Simulation summary

r²SCAN gives monoclinic VPbRbO₅ in No. 15 an electron density of states mass of 1.2 m_e, an effective density of conduction states at 300 K of 3.2e+19 per cm³, a distance to the next conduction band of 2.33 eV, a hole mass of 5.4 m_e, a hole density of states mass of 11 m_e and an effective density of valence states at 300 K of 9.6e+20 per cm³. r²SCAN predicts that monoclinic URbO₃Cl in No. 11 has an electron density of states mass of 21 m_e, an effective density of conduction states at 300 K of 2.4e+21 per cm³, a distance to the next conduction band of 0.00 eV, a hole mass of 5.3 m_e, a hole density of states mass of 5.7 m_e and an effective density of valence states at 300 K of 3.5e+20 per cm³. r2SCAN+rVV10 gives trigonal InBiCaCl₆ in No. 163 an electron density of states mass of 4.6 m_e, an effective density of conduction states at 300 K of 2.5e+20 per cm³, a distance to the next conduction band of 0.00 eV, a hole mass of 1.8 m_e, a hole density of states mass of 1.6 m_e and an effective density of valence states at 300 K of 5.2e+19 per cm³. r2SCAN+rVV10 predicts that AgInTeSe in Cc has an electron density of states mass of 0.067 m_e, an effective density of conduction states at 300 K of 4.3e+17 per cm³, a distance to the next conduction band of 1.89 eV, a hole mass of 0.48 m_e, a hole density of states mass of 0.56 m_e and an effective density of valence states at 300 K of 1e+19 per cm³. r2SCAN+rVV10 gives triclinic C₂H₄ONF in No. 2 an electron density of states mass of 1.6 m_e, an effective density of conduction states at 300 K of 5.2e+19 per cm³, a distance to the next conduction band of 0.80 eV, a hole mass of 4.0 m_e, a hole density of states mass of 7.5 m_e and an effective density of valence states at 300 K of 5.2e+20 per cm³. r²SCAN predicts that CsBaInF6 in Imma has an electron density of states mass of 0.64 m_e, an effective density of conduction states at 300 K of 1.3e+19 per cm³, a distance to the next conduction band of 2.03 eV, a hole mass of 4.8 m_e, a hole density of states mass of 13 m_e and an effective density of valence states at 300 K of 1.2e+21 per cm³. r2SCAN+rVV10 predicts that C15H19NO2 in P-1 has an electron density of states mass of 10 m_e, an effective density of conduction states at 300 K of 8.5e+20 per cm³, a distance to the next conduction band of 0.00 eV, a hole mass of 12 m_e, a hole density of states mass of 12 m_e and an effective density of valence states at 300 K of 1e+21 per cm³. r2SCAN+U predicts that monoclinic CeBa₂SbO₆ in No. 12 has an electron density of states mass of 1.5 m_e, an effective density of conduction states at 300 K of 4.4e+19 per cm³, a distance to the next conduction band of its spin of 0.44 eV, a distance to the conduction bottom of the other spin of 0.03 eV, a hole density of states mass of 37 m_e and an effective density of valence states at 300 K of 5.5e+21 per cm³. r²SCAN gives orthorhombic SrCuCmS₃ in No. 63 an electron density of states mass of 0.78 m_e, an effective density of conduction states at 300 K of 1.7e+19 per cm³, a distance to the next conduction band of its spin of 0.42 eV, a hole mass of 1.6 m_e, a hole density of states mass of 2.0 m_e and an effective density of valence states at 300 K of 7e+19 per cm³. r²SCAN gives Cs4Au2O in C2/m an electron density of states mass of 0.56 m_e, an effective density of conduction states at 300 K of 1e+19 per cm³, a distance to the next conduction band of 0.82 eV, a hole mass of 5.1 m_e, a hole density of states mass of 9.5 m_e and an effective density of valence states at 300 K of 7.3e+20 per cm³. r²SCAN gives cubic GaIrNiTi in No. 216 an electron density of states mass of 4.0 m_e, an effective density of conduction states at 300 K of 2e+20 per cm³, a distance to the next conduction band of its spin of 0.17 eV, a hole mass of 0.52 m_e, a hole density of states mass of 2.3 m_e and an effective density of valence states at 300 K of 8.8e+19 per cm³. r2SCAN+U gives rhombohedral Co₂Ti₃NbP₆O₂₄ in No. 146 an electron density of states mass of 17 m_e, an effective density of conduction states at 300 K of 1.8e+21 per cm³, a distance to the next conduction band of its spin of 0.22 eV, a hole mass of 33 m_e, a hole density of states mass of 12 m_e and an effective density of valence states at 300 K of 1.1e+21 per cm³.